Calculated properties

## CaF2 (Fm-3m)
HSE06@PBE results
theoretical bandgap: 9.48 eV
expt.: band gap = 11.92 eV

## nickel tetrafluoride (Cmce)
r2SCAN+U results
remark: the magnetic order is undecided
largest local moment: 0.70 μB
μ0M: 0.00 T
Fermi-level spin polarization magnitude: 0.0 %
E(lowest non-FM order) − E(FM): -1 meV per magnetic atom

## GeSnBr2I2 (R3m)
rev-vdW-DF2 results
remark: doubtful
reciprocal of the direction-averaged inverse hole effective mass: 2.036 m0

## TiNiP8 (P-31c), wavelength: 633, thickness: 10
PBEsol results
minimum plasma energy over polarizations: 3.01 eV
ratio of the second-largest to the largest principal plasma energy: 0.91
optical reflectivity at a wavelength of 633 nm: 54 %
localized surface plasmon resonance quality factor −ε1/ε2 at 633 nm: 0.00
L* value: 78
CIE a*: -2

## SrPb2Cl6 (P-62m)
HSE06 results
theoretical bandgap: 4.11 eV

## SrZn2As2 (P-3m1)
r2SCAN results
density: 5.47 g/cm3
energy relative to the most stable decomposition products: -91 meV atom⁻¹
atomization energy per atom: 2.91 eV atom⁻¹

## ScCl2F (Immm)
r2SCAN+rVV10 results
magnetic moment per atom: 0.00 μ_B/atom

## GaSbCl (P-3m1)
r2SCAN+rVV10 results
remark: or more
m*e along the heaviest axis: 50 m0